- CuPo [F$\bar{4}$3m, cubic]: HSE06 N(E) within ~0.2 eV of E$_{F}$ 0.646 states/eV per atom, average Fermi velocity 7.300 10⁵ m/s, stiffness matrix element C11 46.36 GPa, stiffness matrix element C12 51.33 GPa, stiffness matrix element C44 -0.55 GPa
- Li$_{3}$SbS$_{3}$ [Pna2$_{1}$, orthorhombic]: r2SCAN (remark: without LO-TO splitting) maximum zone-center phonon frequency (no LO-TO splitting) 407 cm-1
- actinium chromium plutonium oxide AcCrPuO$_{6}$ [P$\bar{3}$1c, trigonal]: r²SCAN+U average QTAIM charge of Cr 1.90 e, average QTAIM charge of Ac 2.41 e, average QTAIM charge of Pu 2.63 e, average QTAIM charge of O -1.16 e
- La$_{5}$PtCu$_{2}$ intermetallic [I4/mcm, tetragonal]: r2SCAN Cu–Cu nearest-neighbor distance 2.41 Å, nearest-neighbour La–Cu distance 2.95 Å, nearest-neighbour La–Pt distance 3.17 Å
- TaCu$_{4}$Au intermetallic [F$\bar{4}$3m, cubic]: r2SCAN pressure derivative of the band gap 4.5 meV/GPa, calculated change in band gap per unit volumetric strain -0.90 eV, calculated direct band gap deformation potential ∂E$_{g}$,dir/∂ln V -1.58 eV, K 198 GPa
- cesium lithium osmium bromide CsLi$_{2}$OsBr$_{8}$ [P$\bar{1}$, triclinic]: r²SCAN+rVV10 shifted to the HSE06 gap calculated optical absorption onset relative to E$_{g}$ 0.01 eV, direct absorption edge (α = 10 μm⁻¹) 1.48 eV, absorption coefficient at 589 nm from direct transitions 16 per μm, ideal PCE at 0.5 μm absorber thickness (direct transitions only) 33.0 %
- cesium copper fluoride CsCu$_{2}$F$_{5}$ [P2$_{1}$/c, monoclinic]: r²SCAN+U V$_{zz}$(Cs) 5.12 ×10²¹ V/m², EFG asymmetry parameter η at the Cs site 0.63, Cs quadrupolar coupling constant C$_{Q}$ (absolute value) 0.424 MHz, highest zero-field quadrupole resonance frequency of the Cs nuclei 0.087 MHz
- gold indium selenide AuInSe$_{2}$ [I$\bar{4}$2m, tetragonal]: r²SCAN+rVV10 pressure derivative of the band gap -9.9 meV/GPa, calculated change in band gap per unit volumetric strain 0.25 eV, calculated direct band gap deformation potential ∂E$_{g}$,dir/∂ln V -2.35 eV, K 25.6 GPa
- Y$_{4}$GaAl intermetallic [C2/c, monoclinic]: r2SCAN g(E$_{F}$) 0.84 per eV per atom
- Ag$_{2}$SnTeS$_{2}$ [Cmc2$_{1}$, orthorhombic]: r²SCAN+rVV10 and r²SCAN stiffness coefficient c$_{44}$ 9.9 GPa, stiffness coefficient c$_{55}$ 9.7 GPa, stiffness coefficient c$_{66}$ 9.7 GPa
- ZrSe3 on BiOI: r²SCAN+rVV10 interlayer binding energy 13.4 meV Å⁻², d$_{int}$ 3.69 Å, interfacial dipole step ΔV 0.0331 eV
- a-Ge–Se (19 at.% Ge and 81 at.% Se): r²SCAN+rVV10 (remark: a learned potential made the glass; this method failed its lab check; its conductivities tend to be low) harmonic Allen-Feldman heat conductivity at 300 K 0.129 W/m-K, thermal diffusivity (300 K) 0.102 mm²/s
- HfPdNiAl intermetallic [P6$_{3}$mc, hexagonal]: HSE06 N(E) within ~0.2 eV of E$_{F}$ 0.453 states/eV per atom
- BaGa$_{2}$Se$_{2}$Te$_{2}$ [Cccm, orthorhombic]: HISS K$_{0}$ 27 GPa
- PaO(PO$_{4}$) [C2/c, monoclinic]: HSE06 calculated bandgap 5.0 eV
- Ga4B3N6As [R3m]: PET-OMat-S (machine-learned potential) (remark: without LO-TO splitting) maximum zone-center phonon frequency (no LO-TO splitting) 1110 cm-1